First-principles data

When the Cr-Fe-Rh compound CrFe2Rh (space group No. 25) is calculated with DFT-r2SCAN, the main component Vzz of the EFG tensor at Cr is 1.30 ×10²¹ V/m², the (Vxx − Vyy)/Vzz at the Cr site is 0.93, the size of the Cr NMR quadrupolar coupling CQ is 4.72 MHz, the frequency of the uppermost Cr NQR line is 2.68 MHz, the main component Vzz of the EFG tensor at Rh is 3.34 ×10²¹ V/m² and the (Vxx − Vyy)/Vzz at the Rh site is 0.80.

We ran DFT-r2SCAN on NbFe2Pd (space group P4/mmm) and found that its total magnetic moment per atom is 0.7 μB per atom.